Computed values

PBEsol+SOC gives Co5CuAl4 (P4/mmm, no. 123) (remark: another spin order may be lower) a magnetic moment of 0.79 μB/formula unit.

r2SCAN+rVV10 gives Cs2NaAlSb2 (Ibam, no. 72) a magnetic moment of 0.00 μB/formula unit.

BEEF-vdW gives GdCu2Ge2 (I4/mmm, no. 139) (remark: other calculations of this phase find no net moment) a net moment per formula unit of 6.96 μB.

HSE gives InCoF6 (R-3, no. 148) (remark: other calculations of this phase find no net moment) a magnetic moment per formula unit of 4.0 μB.

DFT-LDA predicts that rutile MnO2 (remark: not the ground state) has a net moment of 1.81 μB/formula unit.

GGA-PBEsol gives KNb13O33 (Pmmm) a total magnetic moment per formula unit of 0.00 μB.

r²SCAN predicts that CaHgB4O8 (P-1, no. 2) has a net magnetic moment of 0.00 μB/formula unit.

GGA-PBEsol predicts that GdRu2 (Fd-3m) (remark: not the ground state) has a total magnetization per formula unit of 0.00 μB.

HSE predicts that Ba15CdZr4Ti12O48 (Cm) has a total magnetic moment of 0.00 μB/formula unit.

GGA-PBE gives CoCuAl (P3m1, no. 156) (remark: another spin order may be lower) a magnetic moment of 1.10 μB per formula unit.

r2SCANh predicts that La12TaSb3O28 (C2/m, no. 12) has a magnetic moment per formula unit of 0.00 μB.

r²SCAN predicts that FeRhCo2 (P4/mmm) (remark: another spin order may be lower) has a net magnetic moment of 7.76 μB per formula unit.

GGA-PBEsol predicts that VMn3Ge2C2 (P3m1, no. 156) (remark: another spin order may be lower) has a total spin moment of 5.25 μB/formula unit.

r2SCAN+rVV10 predicts that Ti2COF (P3m1, no. 156) has a total magnetic moment of 0.00 μB per formula unit.

r2SCAN+rVV10 predicts that Rh5Bi8 (C2/m, no. 12) has a total magnetization per formula unit of 0.00 μB.

r2SCAN+rVV10 predicts that Tl2Si4O9 (C2, no. 5) has a total magnetic moment of 0.00 μB per formula unit.

GGA-PBE predicts that Cu2MoO4 (I41/amd) has a magnetic moment per formula unit of 0.00 μB.

r2SCAN+rVV10 predicts that InGaS3 (Cmc21) has a magnetic moment per formula unit of 0.00 μB.

r²SCAN predicts that LiCrMoCl7 (Pc, no. 7) has a total magnetic moment of 3.0 μB per formula unit.

GGA-PBE gives FeZnPBr (Pm, no. 6) a total spin moment of 0.00 μB per formula unit.

GGA-PBE predicts that Fe3Co (Pm-3m, no. 221) (remark: another spin order may be lower) has a total spin moment of 9.28 μB per formula unit.

r²SCAN gives Ba3PO2N2H (Pnma, no. 62) a total spin moment of 0.00 μB per formula unit.

r2SCAN+rVV10 predicts that AgAlCl5 (C2/m, no. 12) has a total spin moment per formula unit of 0.00 μB.

r2SCAN+U gives FePt3O6 (Cmmm, no. 65) a magnetic moment of 0.00 μB/formula unit.

r²SCAN gives TiTaC (C2/m, no. 12) a net moment of 0.00 μB/formula unit.

r²SCAN predicts that Rb3NiF5 (P4/mbm, no. 127) (remark: another spin order may be lower) has a net magnetic moment of 2.00 μB/formula unit.

HSE gives Li3CuH4 (I-42m, no. 121) a magnetic moment per formula unit of 0.00 μB.

HSE12s gives Pt4Ni3Ga (I4/mmm, no. 139) a magnetic moment per formula unit of 5.03 μB.

r²SCAN predicts that Mn4Ni2Pt2B (P4/mmm, no. 123) has a total magnetic moment of 16.97 μB per formula unit.

HSEsol predicts that Ti5Co (P4/mmm, no. 123) has a magnetic moment of 0.31 μB per formula unit.

r2SCAN+rVV10 gives CuGa5O8 (F-43m, no. 216) a magnetic moment of 0.00 μB/formula unit.

r2SCAN+rVV10 predicts that Pu2Br3Cl (C2/m, no. 12) has a magnetic moment of 12.0 μB per formula unit.